Calculated properties

At the r²SCAN+U+rVV10 level, NiTl3K3Br8 (No. 166) shows a magnetic moment of 0.00 μB per formula unit.
At the HSE06+D3 level, AgI (No. 225) shows a total spin moment per formula unit of 0.00 μB.
According to DFT (r2SCAN), Cu5In4Co (No. 156) (remark: another spin order may be lower) has a net moment of 1.71 μB/formula unit.
At the hybrid DFT (HSE06) level, SrCd3O4 (P2/c) shows a magnetic moment of 0.00 μB per formula unit.